Calculated properties

Within r²SCAN+rVV10 and r²SCAN, ZnInAlTe2Se2 (P1) (remark: signs depend on the cell's orientation) is found to have a piezoelectric constant e21 of 0.01 C/m², a piezoelectric constant e22 of 0.03 C/m², a piezoelectric constant e23 of 0.02 C/m², a piezoelectric constant e24 of -0.02 C/m², a piezoelectric constant e25 of -0.12 C/m² and a piezoelectric constant e26 of 0.02 C/m². Within r²SCAN+U and HSE06, MgTi4O8 (P1) (remark: signs depend on the cell's orientation) is found to have a piezoelectric constant e11 of 0.48 C/m², a piezoelectric constant e12 of 1.34 C/m², a piezoelectric constant e13 of -0.61 C/m², a piezoelectric constant e14 of 0.00 C/m², a piezoelectric constant e15 of -0.12 C/m² and a piezoelectric constant e16 of -0.09 C/m². Within r2SCAN, Be2SeS (P-4m2) (remark: signs depend on the cell's orientation) is found to have a piezoelectric constant e15 of -0.26 C/m² and a piezoelectric constant e31 of -0.26 C/m². Within r²SCAN+U and HSE06, Mn2FeGaO6 (P1) (remark: signs depend on the cell's orientation) is found to have a piezoelectric constant e31 of -0.76 C/m², a piezoelectric constant e32 of -0.58 C/m², a piezoelectric constant e33 of -0.35 C/m², a piezoelectric constant e34 of 0.45 C/m², a piezoelectric constant e35 of -0.06 C/m² and a piezoelectric constant e36 of 0.05 C/m².